Computed values

crystal	space group	method	result
yttrium telluride (Y₂Te₅)	Cmcm, orthorhombic	r2SCAN+rVV10	free path beyond which half of the heat is carried at 300 K by the Boltzmann equation in r2SCAN 9.5 nm; share of the heat-carrying phonons' scattering that is by four-phonon collisions at 300 K by the Boltzmann equation in r2SCAN 10.3 %
La2SnTe	C2/c	DFT-r2SCAN	free path beyond which half of the heat is carried at 300 K by the Boltzmann equation in r2SCAN 48.3 nm; share of the heat-carrying phonons' scattering that is by four-phonon collisions in r2SCAN at 300 K 16.51 %